compound & symmetry & method & magnetic moment per formula unit [μB] \\
\hline
Cr2ReO6 & P42/mnm, #136 & r²SCAN+U & 7.00 \\
K2NaIF2 & P21/m & r2SCAN & 0.00 \\
K2Co(CO3)2 & R-3m & r2SCAN & 0.00 \\
InTh2Te6 & Immm, #71 & r²SCAN+rVV10 & 0.00 \\